First-principles data

Formula	Symmetry	Theory	Number of 2p electrons per oxygen atom in filled states	Band center ε_2p − E_VBM of occupied O states [eV]
Cr2AgKO7	No. 62	r2SCAN meta-GGA	4.7	-3.33